Simulation summary

According to SCAN+rVV10, rhombohedral GaAl6P2As5 (No. 160) (remark: doubtful: it includes the strain energy of another functional's geometry) has a formation enthalpy of -0.59 eV atom⁻¹.
According to DFT-HSE06, Sc2Ni3 (Cmce) has a formation enthalpy of -0.43 eV atom⁻¹.
According to SCAN, Fe7Pb (I4/mmm) (remark: doubtful: it includes the strain energy of another functional's geometry) has a formation enthalpy of 0.15 eV atom⁻¹.
At the SevenNet-0 (machine-learned potential) level, rhombohedral Sn2Zn3O5 (No. 160) shows a formation enthalpy of -1.23 eV atom⁻¹.
At the PET-OMat-S (machine-learned potential) level, tetragonal Ti8Cr (No. 139) shows a formation enthalpy of 0.07 eV atom⁻¹.
According to SevenNet-l3i5 (machine-learned potential), monoclinic ZrTi2Pd3GeSi2 (No. 8) has a formation enthalpy of -0.67 eV atom⁻¹.
Measurements on FeAl2O4 (Fd-3m) find a formation enthalpy of -1975 kJ/mol, or -2.924 eV/atom (cubic). At the r²SCAN+D4 level, cubic ferrous aluminate (No. 227) shows a formation enthalpy of -2.78 eV atom⁻¹.
At the DFT-HSE06 level, trigonal PtPbPO6 (No. 149) shows a formation enthalpy of -1.14 eV atom⁻¹.